SnTi2Hf3 (space group Cmmm) was studied in r2SCAN meta-GGA, where its intraband plasma frequency equals 1.54 eV, its square root of the mean-square Fermi velocity equals 1.87 ×10⁵ m/s, its interconnect figure of merit ρλ equals 44.1 ×10⁻¹⁶ Ω m², its minimum unscreened plasma frequency equals 1.27 eV, its maximum Drude plasma frequency equals 1.66 eV and its ρλ along the most favorable axis equals 36.9 ×10⁻¹⁶ Ω m². Ti6O(0001)/Ni3Si(111) was studied in r²SCAN+rVV10, where its ideal work of separation equals 5.23 J m-2, its d_min (film–substrate) equals 2.37 Å and its contact potential difference (CPD) equals -0.243 eV. Within r2SCAN meta-GGA, Sc4W2Ge3C3 (space group C2/c) is found to have a W-site V_zz of 7.45 ×10²¹ V/m² and a (V_xx − V_yy)/V_zz at the W site of 0.59. Within r²SCAN+rVV10, MgCuBaTe3 (space group Cmcm) is found to have a (ρλ)_max (worst transport axis) of 67.7 ×10⁻¹⁶ Ω m². Within PET-OMAD-S (machine-learned potential), GaAl2B2P5 (space group Cm) (uniaxial strain ∥ [010]: +3%) is found to have a lowest optical phonon frequency at Γ (imaginary shown as negative) of 102.2 cm^-1. BiAlCl6 (space group P312) was studied in HSE06+D3, where its volumetric mass density equals 3.289 g/cm3, its mean nearest-neighbour (NN) spacing equals 2.381 Å, its lattice parameter a equals 6.537 Å, its cell length c equals 6.120 Å and its mean bond length between the Al site and its 6 nearest neighbours equals 2.334 Å. luzonite-type In0.75Ga0.25As (210) (space group P-43m) (top layer As, then 2 In, from the bulk band edges) was studied in r²SCAN+rVV10, where its surface ionization energy equals 4.8 eV. Within DFT (PBEsol), Mo6W4TiZr (space group C2/m) is found to have a θ_D^el of 389.2 K. Al2InC (10-10) (space group P63/mmc) (13.5 Å thin film) was studied in PET-OMAD-S (machine-learned potential), where its surface energy σ equals 1.2 J m-2. Within PBEsol+DMFT, ZnRu5Hf4 (space group P4/mmm) (at a pressure of 10 GPa) is found to have a maximum long-time d-shell magnetic moment in the paramagnetic phase of 0.062 Bohr magnetons, a max. instantaneous d moment of 1.446 Bohr magnetons and a m*/m_band of 1.089. Within r2SCAN meta-GGA, CuAl2-type Cr2B is found to have a density of states within about 0.2 eV of the Fermi energy of 0.746 states/eV per atom. Within r²SCAN and r²SCAN+rVV10, InAgTeS (space group Cc) is found to have a high-frequency dielectric constant of 8.27, a vibrational part of the static dielectric constant of 3.06, an optical index n of 2.88, an optical anisotropy Δn of 0.056, an electronic zero-frequency reflectivity R(0) of 0.234 and an electronic polarizability of 19.2 Å³ per formula unit.